DFT results

Crystal	Symmetry	Method	Result
Nb2Pt2S6SeTe	Cm	DFT-PBEsol	conventional cell volume 470.9 Å³; number of formula units Z 2
HfO6PbSc2	P4/mmm	SevenNet-0 (machine-learned potential)	volume of the unit cell 129.0 Å³; number of formula units Z 1
HfNa2PaTe4	P2/m	r2SCAN+rVV10	conventional cell volume (8 atoms) 233.6 Å³
Ba2O6SnTi	Amm2	SevenNet-0 (machine-learned potential)	unit cell volume (20 atoms) 283.3 Å³
CPV2 MAX phase	P63/mmc	DFT-r2SCAN	cell volume 88.14 Å³; number of formula units Z 2
CCr2NNb2	P4mm	DFT-r2SCAN	unit-cell volume (Z = 1) 67.73 Å³; volume per atom 11.29 Å³
YSbO4	C2/c	DFT-r2SCAN	unit cell volume (24 atoms) 297.6 Å³
FeMnO2	P-4m2	r2SCAN+U	unit cell volume (4 atoms) 50.44 Å³
Fe2Si7U3	Cmmm	DFT-r2SCAN	cell volume V (Z = 2) 394.6 Å³
MgP4	P21/c	PET-OMat-S (machine-learned potential)	volume of the unit cell (10 atoms) 198.2 Å³
AlAs3Ga3P	Cm	DFT-PBE	cell volume V 367.5 Å³; number of formula units Z 2
Ni3Zn	I4/mmm	DFT-r2SCAN	cell volume V (8 atoms) 88.24 Å³
AlNiPPd4	P4/mmm	DFT-r2SCAN	volume of the conventional unit cell 98.21 Å³; number of formula units Z 1
In5Ni4Sn3	P-43m	DFT-r2SCAN	volume of the conventional unit cell 234.5 Å³; number of atoms in the cell 12
BN	P-6m2	PBE+rVV10L	cell volume 36.97 Å³; number of formula units Z 2
CoNiSi	Amm2	DFT-PBEsol	unit-cell volume (Z = 6) 196.1 Å³
Bi2O4Sr	C2/m	r2SCAN+rVV10	volume of the conventional unit cell (28 atoms) 497.6 Å³
In3LiMg2Na2	P-4m2	DFT-r2SCAN	cell volume V 181.4 Å³; number of atoms in the cell 8
CN2NbTa2	Imm2	SevenNet-0 (machine-learned potential)	conventional cell volume 284.2 Å³; number of formula units Z 4; volume per atom 11.84 Å³
Hf2S2Se4Ta	P3m1	rVV10	volume of the unit cell (9 atoms) 213.5 Å³
Ce2O6U	P-3m1	DFT-r2SCAN	cell volume V (Z = 1) 122.2 Å³
Ni2W	I4/mmm	DFT-r2SCAN	volume of the conventional unit cell (6 atoms) 73.01 Å³; volume per atom 12.17 Å³
Rh9Ti2V	P-3m1	MS-PBEl	unit cell volume (12 atoms) 165.2 Å³
NiPS3	C2/m	LAK	unit cell volume (20 atoms) 399.6 Å³